DFT results

| crystal | symmetry | case | theory | remark | result |
|---|---|---|---|---|---|
| Co1 Ge2 Ni1 Si2 | R-3m, #166 | - | PET-OMat-S (machine-learned potential) | - | B_0 140 GPa |
| NbOBr3 | P-421m | - | r2SCAN+rVV10 | - | Pugh ratio (K/G) 1.61; longitudinal speed of sound 2.71 km s⁻¹; sound velocity v_T (shear mode) 1.58 km s⁻¹; average speed of sound 1.75 km s⁻¹; θ_D 176 K; amorphous limit of the lattice thermal conductivity 0.37 W/m-K |
| HfO2 (001) [Pbca]/ScAlN2 (010) [wurtzite (10-10)] heterointerface | - | - | r2SCAN+rVV10 with HSE06 band edges | - | barrier height for holes going from the film to the substrate -2.63 eV; barrier height for electrons going from the substrate to the film -0.83 eV |
| TiSb2 (101) on top of MgGeN2 (010) | - | - | r2SCAN+rVV10 | - | shortest distance across the interface 1.86 Å; potential step due to the interface dipole 0.228 eV |
| Na3CrZr2S6 | C2/m | - | hybrid DFT (HSE06) | - | calculated single-spin-channel band gap 1.28 eV |
| (010) C6H2Cl4InN2S4 surface | Cmcm, #63 | terminated by 2 N, with 4 S and 2 Cl beneath, from the bulk band edges | hybrid DFT (HSE06) | - | surface electron affinity (EA) 4.80 eV |
| As2 Li4 O7 | P-1, #2 | p-type carriers | HSE06 + spin-orbit coupling | The holes are so heavy that they may hop rather than move in bands, which the calculation assumes | Seebeck coefficient α for a doping density of 1e+18/cm³ at 600 K 782 μV/K; Seebeck coefficient α for a doping density of 1e+19/cm³ at 600 K 583 μV/K; Seebeck coefficient α for a doping density of 1e+20/cm³ at 600 K 385 μV/K; Seebeck coefficient α for a doping density of 1e+21/cm³ at 600 K 187 μV/K |
| amorphous O-Y (40 at.% Y, balance O) | - | Ni in an interstitial position (Ni_i), averaged over sites | hybrid DFT (HSE06) | this method failed its lab check; a learned potential made the glass | effective Hubbard U in charge state +2 1.85 eV; effective Hubbard U in charge state +1 1.11 eV |
| Bi2 Ge2 S5 | P-3m1, #164 | - | hybrid DFT (HSE06) | - | calculated E_g^dir 1.03 eV; calculated band gap with SOC 0.61 eV; calculated smallest same-k valence-to-conduction gap with SOC 0.69 eV |
| Cu1 K1 Na2 O2 | I4mm, #107 | - | DFT (r2SCAN) | - | mean force-constant self-term for K 32 N/m; mean force-constant self-term for Na 66 N/m; mean force-constant self-term for Cu 217 N/m; mean force-constant self-term for O 152 N/m |
| ordered In0.8Al0.2Sb0.6P0.4 | Cm, #8 | - | DFT (r2SCAN) | - | ΔH_f -0.29 eV atom⁻¹ |
| Ce5Fe2B6 | R-3m | - | DFT (r2SCAN) | - | ⟨q_Bader⟩(Ce) 0.72 e; ⟨q_Bader⟩(Fe) -0.26 e; ⟨q_Bader⟩(B) -0.51 e |
| As1 Ca1 Na1 O4 | Pnma, #62 | - | DFT (r2SCAN) | - | phonon cutoff frequency 899 cm^-1; highest longitudinal-optic mode frequency at the Brillouin zone centre 899 cm^-1; mean vibrational frequency 361 cm^-1; Debye temperature θ_D from the average phonon frequency 693 K; largest phonon DOS gap 257 cm^-1; vibrational zero-point energy 67.2 meV per atom |
| In3 Ni3 Rh3 Sc1 Y2 | Imm2, #44 | -0.5% isotropic strain within the (010) plane | DFT (r2SCAN) | - | distance from Rh to its farthest first-shell neighbor 3.421 Å; out-of-plane strain ε_⊥ for the (010) orientation 0.504 % |
| Er1 F1 Na1 O4 P1 | C2/m, #12 | - | DFT (r2SCAN) | without LO-TO splitting | highest phonon wavenumber at q = 0 (without LO–TO splitting) 1089 cm^-1 |
| C1 O3 Sc4 | Pm-3m, #221 | - | DFT (r2SCAN) | - | spectral width of the transparent region above the lowest plasmon frequency 0.00 eV; photon-energy span of the hyperbolic band 0.00 eV; CIELAB chroma 38; L* 59; a* value 36; b* value 11 |